Calculated properties

When Ba2Pd5Ga4 (Fmmm) is calculated with r²SCAN, the absorption cross section per particle volume (C_abs/V) for a small sphere immersed in water, 400 to 700 nm is 26 μm²/μm³ and the absorption cross section per particle volume (C_abs/V) for a small sphere immersed in water, 700 to 1350 nm is 5.6 μm²/μm³.
When Sc2Ru3Ga3 (Pmmm, no. 47) is calculated with r²SCAN, the absorption cross section per particle volume (C_abs/V) for a small sphere immersed in water, 400 to 700 nm is 13 μm²/μm³ and the absorption cross section per particle volume (C_abs/V) for a small sphere immersed in water, 700 to 1350 nm is 5.5 μm²/μm³.
When Sc6Ni2Al (Immm, no. 71) is calculated with r²SCAN, the absorption cross section per particle volume (C_abs/V) for a small sphere immersed in water, 400 to 700 nm is 18 μm²/μm³ and the absorption cross section per particle volume (C_abs/V) for a small sphere immersed in water, 700 to 1350 nm is 4.9 μm²/μm³.
When Ca2InSnN (P4/mmm, no. 123) is calculated with r²SCAN, the absorption cross section per particle volume (C_abs/V) for a small sphere immersed in water, 400 to 700 nm is 19 μm²/μm³ and the absorption cross section per particle volume (C_abs/V) for a small sphere immersed in water, 700 to 1350 nm is 5.8 μm²/μm³.
When Mg3Ni4Ge4 (Immm, no. 71) is calculated with r²SCAN, the absorption cross section per particle volume (C_abs/V) for a small sphere immersed in water, 400 to 700 nm is 17 μm²/μm³ and the absorption cross section per particle volume (C_abs/V) for a small sphere immersed in water, 700 to 1350 nm is 6.3 μm²/μm³.
We ran r²SCAN on SrRhGa (Pnma, no. 62) and found that its absorption cross section per particle volume (C_abs/V) for a small sphere immersed in water, 400 to 700 nm is 22 μm²/μm³ and its absorption cross section per particle volume (C_abs/V) for a small sphere immersed in water, 700 to 1350 nm is 6.0 μm²/μm³.
When Y2ZrPt9 (P4/mmm) is calculated with r²SCAN, the absorption cross section per particle volume (C_abs/V) for a small sphere immersed in water, 400 to 700 nm is 7.4 μm²/μm³ and the absorption cross section per particle volume (C_abs/V) for a small sphere immersed in water, 700 to 1350 nm is 3.1 μm²/μm³.
When Ti3RhIr2 (Cmmm, no. 65) is calculated with r²SCAN, the absorption cross section per particle volume (C_abs/V) for a small sphere immersed in water, 400 to 700 nm is 9.1 μm²/μm³ and the absorption cross section per particle volume (C_abs/V) for a small sphere immersed in water, 700 to 1350 nm is 5.1 μm²/μm³.
We ran r²SCAN on ThPt2B2C (I4/mmm, no. 139) and found that its absorption cross section per particle volume (C_abs/V) for a small sphere immersed in water, 400 to 700 nm is 16 μm²/μm³ and its absorption cross section per particle volume (C_abs/V) for a small sphere immersed in water, 700 to 1350 nm is 9.3 μm²/μm³.
When SmRuAsO (P4/nmm, no. 129) is calculated with r²SCAN, the absorption cross section per particle volume (C_abs/V) for a small sphere immersed in water, 400 to 700 nm is 13 μm²/μm³ and the absorption cross section per particle volume (C_abs/V) for a small sphere immersed in water, 700 to 1350 nm is 3.4 μm²/μm³.
We ran r²SCAN on Ru5PtAl6 (Immm, no. 71) and found that its absorption cross section per particle volume (C_abs/V) for a small sphere immersed in water, 400 to 700 nm is 19 μm²/μm³ and its absorption cross section per particle volume (C_abs/V) for a small sphere immersed in water, 700 to 1350 nm is 11 μm²/μm³.
We ran r²SCAN on Zr2CuAg (P4mm, no. 99) and found that its absorption cross section per particle volume (C_abs/V) for a small sphere immersed in water, 400 to 700 nm is 11 μm²/μm³ and its absorption cross section per particle volume (C_abs/V) for a small sphere immersed in water, 700 to 1350 nm is 4.3 μm²/μm³.
We ran r²SCAN on HoNiAl2 (Cmcm, no. 63) and found that its absorption cross section per particle volume (C_abs/V) for a small sphere immersed in water, 400 to 700 nm is 17 μm²/μm³ and its absorption cross section per particle volume (C_abs/V) for a small sphere immersed in water, 700 to 1350 nm is 4.7 μm²/μm³.
We ran r²SCAN on MgPdPtZn (F-43m, no. 216) and found that its absorption cross section per particle volume (C_abs/V) for a small sphere immersed in water, 400 to 700 nm is 26 μm²/μm³ and its absorption cross section per particle volume (C_abs/V) for a small sphere immersed in water, 700 to 1350 nm is 4.3 μm²/μm³.
When La2YC6 (C2/m, no. 12) is calculated with r²SCAN, the absorption cross section per particle volume (C_abs/V) for a small sphere immersed in water, 400 to 700 nm is 61 μm²/μm³ and the absorption cross section per particle volume (C_abs/V) for a small sphere immersed in water, 700 to 1350 nm is 4.3 μm²/μm³.
We ran r2SCAN+rVV10 on La4SiAsS2 (P2/m, no. 10) and found that its absorption cross section per particle volume (C_abs/V) for a small sphere immersed in water, 400 to 700 nm is 13 μm²/μm³ and its absorption cross section per particle volume (C_abs/V) for a small sphere immersed in water, 700 to 1350 nm is 8.9 μm²/μm³.
When Sr2Au12Zn5 (R-3m, no. 166) is calculated with r²SCAN, the absorption cross section per particle volume (C_abs/V) for a small sphere immersed in water, 400 to 700 nm is 29 μm²/μm³ and the absorption cross section per particle volume (C_abs/V) for a small sphere immersed in water, 700 to 1350 nm is 2.3 μm²/μm³.
When CaPd2Si2 (I4/mmm) is calculated with r²SCAN, the absorption cross section per particle volume (C_abs/V) for a small sphere immersed in water, 400 to 700 nm is 32 μm²/μm³ and the absorption cross section per particle volume (C_abs/V) for a small sphere immersed in water, 700 to 1350 nm is 5.4 μm²/μm³.
We ran r²SCAN on Os (P6_3/mmc, no. 194) and found that its absorption cross section per particle volume (C_abs/V) for a small sphere immersed in water, 400 to 700 nm is 5.2 μm²/μm³ and its absorption cross section per particle volume (C_abs/V) for a small sphere immersed in water, 700 to 1350 nm is 5.9 μm²/μm³.
We ran r²SCAN on LaPtSi2 (Cmcm, no. 63) and found that its absorption cross section per particle volume (C_abs/V) for a small sphere immersed in water, 400 to 700 nm is 18 μm²/μm³ and its absorption cross section per particle volume (C_abs/V) for a small sphere immersed in water, 700 to 1350 nm is 7.2 μm²/μm³.
We ran r²SCAN on Sc6RuAs2 (P-62m, no. 189) and found that its absorption cross section per particle volume (C_abs/V) for a small sphere immersed in water, 400 to 700 nm is 15 μm²/μm³ and its absorption cross section per particle volume (C_abs/V) for a small sphere immersed in water, 700 to 1350 nm is 6.2 μm²/μm³.
We ran r²SCAN on CaRh3Ge7 (R-3c) and found that its absorption cross section per particle volume (C_abs/V) for a small sphere immersed in water, 400 to 700 nm is 11 μm²/μm³ and its absorption cross section per particle volume (C_abs/V) for a small sphere immersed in water, 700 to 1350 nm is 3.9 μm²/μm³.
When ScHfRu2 (Fm-3m) is calculated with r²SCAN, the absorption cross section per particle volume (C_abs/V) for a small sphere immersed in water, 400 to 700 nm is 12 μm²/μm³ and the absorption cross section per particle volume (C_abs/V) for a small sphere immersed in water, 700 to 1350 nm is 7.9 μm²/μm³.
We ran r²SCAN on Ca4InSi3 (Pmm2, no. 25) and found that its absorption cross section per particle volume (C_abs/V) for a small sphere immersed in water, 400 to 700 nm is 13 μm²/μm³ and its absorption cross section per particle volume (C_abs/V) for a small sphere immersed in water, 700 to 1350 nm is 5.9 μm²/μm³.
We ran r²SCAN on TaPt9In2 (P4/mmm, no. 123) and found that its absorption cross section per particle volume (C_abs/V) for a small sphere immersed in water, 400 to 700 nm is 9.6 μm²/μm³ and its absorption cross section per particle volume (C_abs/V) for a small sphere immersed in water, 700 to 1350 nm is 2.5 μm²/μm³.
When Mo5Pt3 (Cmmm) is calculated with r²SCAN, the absorption cross section per particle volume (C_abs/V) for a small sphere immersed in water, 400 to 700 nm is 9.2 μm²/μm³ and the absorption cross section per particle volume (C_abs/V) for a small sphere immersed in water, 700 to 1350 nm is 2.9 μm²/μm³.
When La3Rh2Ge4 (C2/m, no. 12) is calculated with r²SCAN, the absorption cross section per particle volume (C_abs/V) for a small sphere immersed in water, 400 to 700 nm is 16 μm²/μm³ and the absorption cross section per particle volume (C_abs/V) for a small sphere immersed in water, 700 to 1350 nm is 5.3 μm²/μm³.
When Sc4PdPt2Zn (R-3m, no. 166) is calculated with r²SCAN, the absorption cross section per particle volume (C_abs/V) for a small sphere immersed in water, 400 to 700 nm is 27 μm²/μm³ and the absorption cross section per particle volume (C_abs/V) for a small sphere immersed in water, 700 to 1350 nm is 7.3 μm²/μm³.
When Cu5Au2Ga (I4/mmm, no. 139) is calculated with r²SCAN, the absorption cross section per particle volume (C_abs/V) for a small sphere immersed in water, 400 to 700 nm is 28 μm²/μm³ and the absorption cross section per particle volume (C_abs/V) for a small sphere immersed in water, 700 to 1350 nm is 1.7 μm²/μm³.
When PtIrTe6 (R-3, no. 148) is calculated with r2SCAN+rVV10, the absorption cross section per particle volume (C_abs/V) for a small sphere immersed in water, 400 to 700 nm is 11 μm²/μm³ and the absorption cross section per particle volume (C_abs/V) for a small sphere immersed in water, 700 to 1350 nm is 3.6 μm²/μm³.
We ran r²SCAN on Ta3AlN (Cmcm, no. 63) and found that its absorption cross section per particle volume (C_abs/V) for a small sphere immersed in water, 400 to 700 nm is 13 μm²/μm³ and its absorption cross section per particle volume (C_abs/V) for a small sphere immersed in water, 700 to 1350 nm is 5.0 μm²/μm³.
When Ti2MnFe (Fm-3m, no. 225) is calculated with r²SCAN, the absorption cross section per particle volume (C_abs/V) for a small sphere immersed in water, 400 to 700 nm is 14 μm²/μm³ and the absorption cross section per particle volume (C_abs/V) for a small sphere immersed in water, 700 to 1350 nm is 7.4 μm²/μm³.